Simulation summary

r²SCAN run on Cu5Al [#12] finished: bulk modulus = 155 GPa
r²SCAN run on ZrNi4Sb [#216] finished: states at Fermi level with spin-orbit coupling = 0.20 per eV per atom
r²SCAN run on ZrIrGa5 [#123] finished: states at Fermi level with spin-orbit coupling = 0.35 per eV per atom
r²SCAN run on Li6Yb(BO3)3 [P21/c] finished: sizes of spin moments (with spin-orbit coupling, Yb) = 0.85 μB, net spin moment (with spin-orbit coupling) = 0.92 μB per formula unit
MN12-SX run on NaGaS2 [#122] finished: computed band gap = 3.7 eV
r2SCAN+U run on NaDyNiWO6 [P21], (001) surface, ending in half a plane of Na2O2 over 2 O finished: outer atoms move out from slab middle (O) = 0.01 Å, outer atoms move out from slab middle (Na) = -0.20 Å
r2SCAN+rVV10 with HSE06 band edges run on AlN(11-20) with a Ta2N(10-10) overlayer (remark: this method failed a lab check: a barrier's change between two metals on one substrate) finished: electron barrier = 2.92 eV, hole barrier = 2.73 eV
r²SCAN run on Gd4O4Se3 [#38] finished: formation energy = -3.0 eV/atom
r2SCAN+rVV10 with HSE06 band edges run on C17H15CdNO6 [#15], H monovacancy, 8f (0.14, 0.41, 0.91), at equilibrium with the competing phases the host would decompose into finished: formation energy with Fermi level at valence band top (charge +1) = 0.12 eV, formation energy with Fermi level at valence band top (charge 0) = 1.72 eV, formation energy with Fermi level at valence band top (charge -1) = 6.08 eV
r2SCAN+rVV10 with HSE06 band edges run on SrO(100)/LaBO3(101) junction finished: valence offset (film less substrate) = 1.08 eV, conduction offset (film less substrate) = -0.88 eV
r2SCAN+U run on GaCr2VO6 [#146] finished: bulk over shear modulus = 2.25, longitudinal sound speed = 8.27 km/s, transverse sound speed = 4.37 km/s, mean sound speed = 4.88 km/s, Debye temperature = 679 K, minimum lattice thermal conductivity = 2.1 W/(m K)
HSE run on Be2Ge2As3P [#5], Sb atom occupying a Ge lattice site finished: transition level above valence band (+1/0) = 1.29 eV, transition level below conduction band (+1/0) = 0.04 eV
r²SCAN run on NdCdGa [#189] finished: states at the Fermi level = 0.13 per eV per atom
r²SCAN run on Cu6ZnGe2(11-21) surface [#189] finished: surface energy = 0.8 J/m2
r²SCAN run on Re2FePd [#187] finished: largest atomic moment = 2.62 μB, magnetisation = 0.00 T, size of the spin polarisation at Fermi level = 0.00 %, lead of parallel spins over the best other order = -169 meV per magnetic atom
r²SCAN run on La4Ga6O15 [#46] finished: refractive indices for light polarised (along a) = 1.942, refractive indices for light polarised (along b) = 1.961, refractive indices for light polarised (along c) = 1.981